Calculated properties

Formula & Space group & Functional & Calculated electronic band gap of a single layer [eV] \\
\hline
magnesium gallium selenide & R-3m, no. 166 & HSE06 & 1.52 \\